Ca<sub>2</sub>AgAuSb<sub>2</sub> in Pm, No. 6 was studied in r2SCAN+rVV10, where its silver 4d occupation number per atom equals 9.9, its barycentre of the filled part of the Ag 4d band referenced to the Fermi energy equals -5.83 eV, its gold 5d occupation number per atom equals 9.8, its barycentre of the filled part of the Au 5d band referenced to the Fermi energy equals -5.40 eV, its antimony 5s occupation number per atom equals 1.8 and its barycentre of the filled part of the Sb 5s band referenced to the Fermi energy equals -9.89 eV.
Within DFT-r2SCAN, CuAuAl in I4mm, No. 107 is found to have a bare plasma frequency ω<sub>pl</sub> of 7.63 eV, a root mean square (RMS) electron velocity on the Fermi surface of 11.4 ×10⁵ m/s, a ρλ of 9.90 ×10⁻¹⁶ Ω m², a lowest Drude plasma frequency of 6.46 eV, a maximum plasma energy ħω_p of 8.15 eV and a figure of merit ρλ along the optimal transport axis of 8.86 ×10⁻¹⁶ Ω m².
A neutral Ge vacancy defect (Vac<sub>Ge</sub>) in YRhGe in Pnma, No. 62 (24-atom cell) was studied in DFT-PBEsol, where its DOS within ~0.4 eV of E<sub>F</sub> equals 0.580 states/eV per atom.
Sr4Pd3Cu in Pmm2 was studied in DFT-r2SCAN, where its mean Bader atomic volume of strontium equals 21.6 Å3, its mean Bader atomic volume of palladium equals 34.5 Å3 and its mean Bader atomic volume of copper equals 29.7 Å3.
Within DFT-r2SCAN, a (0 0 1)-oriented potassium hexabromoosmate surface in C2/m, No. 12 (5.9 Å film) is found to have a theoretical VBM–CBM gap of 0.3 eV.
Within DFT-r2SCAN, a-Si<sub>0.6</sub>Hf<sub>0.4</sub>O<sub>2</sub> on a SiGe substrate (remark: a learned potential made the glass; this method failed its lab check) is found to have a mass density of the insulator of 4.301 g cm⁻³ and a high-frequency dielectric constant of the insulator of 2.578.
Within DFT-r2SCAN, URuH<sub>5</sub> in Immm, No. 71 is found to have an imaginary part of the interband dielectric function at 3 eV of 6.0 and an imaginary part of the interband dielectric function at 5 eV of 7.5.
Within r2SCAN+rVV10, CuMnInTe<sub>3</sub> in Cm, No. 8 is found to have a distance between the nearest copper and tellurium atoms of 2.56 Å, a distance between the nearest manganese and tellurium atoms of 2.70 Å and a distance between the nearest indium and tellurium atoms of 2.77 Å.
Within r2SCAN+U, AgNi<sub>3</sub>Fe<sub>2</sub>O<sub>4</sub>(BO<sub>3</sub>)<sub>2</sub> in P2<sub>1</sub>/c, No. 14 is found to have a bulk modulus K of 176 GPa.
Within DFT-PBEsol, Ta2Nb2CN in Imm2 (remark: doubtful) is found to have a bulk resistivity at room temperature of 101 μΩ·cm.
GdLu3S6 in P21/m was studied in r2SCAN and PBEsol, where its vibrational frequency with the highest IR intensity equals 186 cm-1, its highest infrared intensity among the vibrational modes equals 1286 km/mol, its sum of infrared (IR) band intensities equals 4675 km/mol and its ω<sub>LO</sub>,max equals 355 cm-1.
K2Ca2(SO4)3 in P213 was studied in r2SCAN shifted to the HSE06 gap, where its photon energy at which the direct absorption coefficient reaches 10 μm⁻¹ equals 8.83 eV, its 589 nm absorption coefficient due to k-conserving transitions equals 0.00 per μm and its η<sub>max</sub> of an ideal 0.5 μm thick solar cell (direct transitions only) equals 0.0 %.